Computed values

According to r2SCAN+rVV10, ErInSnCl6 (space group P312) (remark: 4f levels left out) has an E_hull of 56 meV/atom, a ρ_calc of 3.61 g/cc and a formation energy with SOC of -1.784 eV atom⁻¹.

According to r2SCAN meta-GGA, BiMgO3 (space group P21/c) has an E_hull of 117 meV/atom, an atomization energy per atom of 4.24 eV atom⁻¹, a ρ_calc of 7.30 g/cc and a formation energy with SOC of -1.638 eV atom⁻¹.